Calculated properties

Calculations on LaZn₂SbAs (No. 129) with TASK yield a density of states within about 0.2 eV of the Fermi level of 0.299 states/eV per atom. With r2SCAN meta-GGA, we obtain for Au2CuAl (P4/mmm) a density of states within about 0.2 eV of the Fermi level of 0.252 states/eV per atom and a mean Fermi velocity of 11.57 10⁵ m/s. With DFT (PBEsol), we obtain for PdNiInSn (P4mm) a density of states within about 0.2 eV of the Fermi level of 0.373 states/eV per atom and a mean Fermi velocity of 6.676 10⁵ m/s. With DFT (PBEsol), we obtain for Ca₃NiAl₃Si₂ (No. 189) (remark: doubtful) a density of states within about 0.2 eV of the Fermi level of 0.458 states/eV per atom. With HSE06 hybrid DFT, we obtain for Nb₅In (No. 123) ((001)-plane biaxial strain: +1.2%) a density of states within about 0.2 eV of the Fermi level of 0.638 states/eV per atom, an energy relative to the unstrained cell of 4.712 meV/atom and a mean in-plane stress, positive in tension of 3.399 GPa. With DFT-LDA, we obtain for BaRh₂GeAs (No. 107) ((001)-plane biaxial strain: +3%) a density of states within about 0.2 eV of the Fermi level of 0.640 states/eV per atom. Calculations on the (100) surface of SrPd2Sb (Pnma) (11.6 Å film) with r²SCAN+SOC yield a density of states within about 0.2 eV of the Fermi level of 0.546 states/eV per atom. Calculations on TaSi (I41md) with HISS yield a density of states within about 0.2 eV of the Fermi level of 0.608 states/eV per atom and a mean Fermi velocity of 3.021 10⁵ m/s.